First-principles data

formula & symmetry & functional & result \\
\hline
Ru4RhPt & C2/m & r2SCAN meta-GGA & conventional cell volume (12 atoms) 166.2 Å³ \\
MnP-type PdGe & - & DFT-LDA & cell volume (Z = 4) 123.4 Å³ \\
SrSnF$_{6}$ (strontium tin fluoride) & R-3m & DFT-LDA & volume of the conventional unit cell (hexagonal axes, Z = 3) 308.5 Å³; volume per atom 12.85 Å³ \\
AgRu(SO$_{4}$)$_{2}$ & C2/m & r2SCAN meta-GGA & volume of the conventional unit cell (Z = 2) 304.6 Å³ \\
La$_{12}$PdAuIn$_{4}$ intermetallic & P-62m & r2SCAN meta-GGA & cell volume V (Z = 1) 577.0 Å³ \\
cubic perovskite BaZrO$_{3}$ & - & DFT (PBEsol) & cell volume V 73.01 Å³; number of atoms in the cell 5 \\
CdZn$_{7}$Se$_{2}$Te$_{6}$ & Pmm2 & MACE-MPA-0 (machine-learned potential) & unit cell volume (16 atoms) 465.4 Å³ \\
Sn4Zn4SeSTe6 & P-1 & r2SCAN meta-GGA & volume of the unit cell 432.5 Å³; number of atoms in the cell 16 \\
Ca3Sc4O8 & R-3m & r2SCAN meta-GGA & unit-cell volume (hexagonal axes) 567.9 Å³; number of atoms in the cell 45 \\
RbB$_{2}$F$_{7}$ & P1 & r2SCAN meta-GGA & volume of the conventional unit cell 149.5 Å³; number of formula units Z 1 \\
Ti$_{3}$Zn intermetallic & I4/mmm & PET-OMat-S (machine-learned potential) & unit cell volume (8 atoms) 129.9 Å³ \\
Ba$_{2}$LuAgO$_{4}$ (barium lutetium silver oxide) & P4/mmm & HSE06 hybrid DFT & cell volume (8 atoms) 156.7 Å³ \\
Sr3GaP3 & Cmce & r2SCAN+rVV10 & volume of the conventional unit cell (Z = 8) 1481 Å³; volume per atom 26.44 Å³ \\
La$_{3}$CrReO$_{9}$ (lanthanum chromium rhenium oxide) & P-1 & PBE+U & unit-cell volume (28 atoms) 398.4 Å³ \\
Cu16Fe8Si7PSe32 & C2 & r2SCAN meta-GGA & volume of the unit cell (128 atoms) 2698 Å³; volume per atom 21.08 Å³ \\
(H$_{3}$O)F & Pnma & r2SCAN+rVV10 & unit cell volume 146.6 Å³; number of atoms in the cell 20 \\
V$_{6}$AlN (vanadium aluminum nitride) & R-3 & r2SCAN meta-GGA & cell volume V (hexagonal axes) 303.9 Å³; number of atoms in the cell 24; volume per atom 12.66 Å³ \\
TiMn$_{2}$Rh intermetallic & P4/mmm & r2SCAN meta-GGA & unit cell volume (8 atoms) 115.6 Å³ \\
PbZn$_{2}$S$_{3}$ (lead zinc sulfide) & P3m1 & HSE06 hybrid DFT & unit-cell volume (6 atoms) 145.4 Å³; volume per atom 24.23 Å³ \\
BaCu3NbO5 & P-1 & r2SCAN meta-GGA & unit-cell volume 849.6 Å³; number of formula units Z 6 \\
Cd$_{4}$HgSe$_{5}$ (cadmium mercury selenide) & P3m1 & DFT (PBEsol) & unit cell volume 568.5 Å³; number of formula units Z 2 \\
Tl3AlCl6 & Cmc21 & r2SCAN+rVV10 & unit cell volume (Z = 4) 1289 Å³ \\
LaIr3B2 & P6/mmm & r2SCAN meta-GGA & conventional cell volume 83.34 Å³; number of atoms in the cell 6 \\
VTaC$_{2}$ (vanadium tantalum carbide) & P-6m2 & MACE-MPA-0 (machine-learned potential) & conventional cell volume (Z = 1) 48.54 Å³ \\
Mo$_{2}$Rh intermetallic & Cmme & GAM & cell volume 183.8 Å³; number of atoms in the cell 12; volume per atom 15.32 Å³ \\
Sc$_{3}$SiTe$_{2}$ & Immm & rev-vdW-DF2 & cell volume V 283.9 Å³; number of atoms in the cell 12; volume per atom 23.66 Å³ \\
VP$_{4}$ (vanadium phosphide) & C2/c & r2SCAN meta-GGA & unit-cell volume 331.2 Å³; number of formula units Z 4 \\
In$_{3}$GaO$_{6}$ (indium gallium oxide) & R3 & PET-MAD-S 1.6 (machine-learned potential) & unit cell volume (hexagonal axes) 356.3 Å³; number of formula units Z 3; volume per atom 11.88 Å³ \\
HfSb$_{2}$ (hafnium antimonide) & P4/nmm & vdW-DF-cx & unit cell volume 142.7 Å³; number of formula units Z 2 \\
α-O & C2/m & r2SCAN+D3(BJ) & unit cell volume 71.12 Å³; number of atoms in the cell 4 \\
WMo intermetallic & Ama2 & DFT (PBEsol) & cell volume (16 atoms) 252.2 Å³ \\
CoGe (cobalt germanide) & Pnma & r2SCAN meta-GGA & conventional cell volume 104.4 Å³; number of atoms in the cell 8 \\